Within HSE06 hybrid DFT, MnIn12 in Im-3 (remark: doubtful) is found to have a unit cell volume of 667.5 Å³ and a number of formula units Z of 2. Within r²SCAN+rVV10, LiBC in I4/mcm is found to have a unit cell volume (Z = 8) of 211.7 Å³. Within PBE+D3(BJ), alpha-Mg3Sb2 is found to have a unit cell volume (5 atoms) of 126.2 Å³. Within PET-OMat-S (machine-learned potential), hexagonal TaLiS2 in P63/mmc, no. 194 is found to have a unit cell volume (8 atoms) of 150.7 Å³. cubic MoGe in P213, no. 198 was studied in MACE-MPA-0 (machine-learned potential), where its unit cell volume equals 125.2 Å³ and its number of formula units Z equals 4. Within r2SCAN meta-GGA, tetragonal NbN in I41md, no. 109 is found to have a unit cell volume of 86.96 Å³ and a number of formula units Z of 4. Within HSE06 hybrid DFT, monoclinic YSc2In3S6 in C2/m, no. 12 is found to have a unit cell volume of 570.2 Å³ and a number of formula units Z of 2. monoclinic RbFeTaSe3 in P21/m, no. 11 was studied in r2SCAN meta-GGA, where its unit cell volume (Z = 2) equals 291.5 Å³. tetragonal Tl2PbHgSe4 in I-42m, no. 121 was studied in r²SCAN+rVV10, where its unit cell volume (16 atoms) equals 449.3 Å³ and its volume per atom equals 28.08 Å³. orthorhombic CdHgSeTe in Pmm2, no. 25 was studied in r2SCAN meta-GGA, where its unit cell volume (4 atoms) equals 129.1 Å³ and its volume per atom equals 32.28 Å³. cubic Cu3Ge in Pm-3m, no. 221 was studied in PET-OMat-S (machine-learned potential), where its unit cell volume equals 51.15 Å³, its number of formula units Z equals 1 and its volume per atom equals 12.79 Å³. Within r²SCAN+U, monoclinic V2SiB2O10 in C2, no. 5 is found to have a unit cell volume of 845.4 Å³ and a number of atoms in the cell of 60. Within DFT (PBEsol), YLuSi2O7 in C2 is found to have a unit cell volume (22 atoms) of 280.5 Å³. Within rSCAN, monoclinic H4CuO2Cl2 in C2/m, no. 12 (remark: not the ground state) is found to have a unit cell volume of 222.6 Å³ and a number of atoms in the cell of 18. Within r2SCAN meta-GGA, monoclinic Pr2FeAlN4 in P21/m, no. 11 is found to have a unit cell volume of 216.5 Å³ and a number of formula units Z of 2. Within r2SCAN meta-GGA, Gd2RhAu in Amm2 is found to have a unit cell volume (8 atoms) of 183.8 Å³ and a volume per atom of 22.97 Å³. TiNi5 in Cmmm was studied in EAM (force field), where its unit cell volume equals 140.7 Å³ and its number of formula units Z equals 2. Within PET-OMAD-S (machine-learned potential), cubic Cu3PS4 in P-43m, no. 215 is found to have a unit cell volume of 134.1 Å³, a number of atoms in the cell of 8 and a volume per atom of 16.76 Å³. Within DFT (PBEsol), rhombohedral Mg2PbHg4S7 in R3m, no. 160 is found to have a unit cell volume (hexagonal axes, 42 atoms) of 1081 Å³ and a volume per atom of 25.74 Å³. Within r²SCAN+rVV10, orthorhombic TaBr2Cl2 in Immm, no. 71 is found to have a unit cell volume (Z = 4) of 531.2 Å³. Within r2SCAN meta-GGA, cubic ReBe4Si in F-43m, no. 216 is found to have a unit cell volume of 222.7 Å³ and a number of atoms in the cell of 24. tetragonal YMn2Ge2 in I4/mmm, no. 139 was studied in PET-OMat-S (machine-learned potential), where its unit cell volume (Z = 2) equals 168.2 Å³. Within rSCAN, cubic MgTaRu2 in Fm-3m, no. 225 is found to have a unit cell volume (Z = 4) of 240.9 Å³. Within HISS, hexagonal MoCoGaC in P63mc, no. 186 is found to have a unit cell volume (8 atoms) of 91.47 Å³.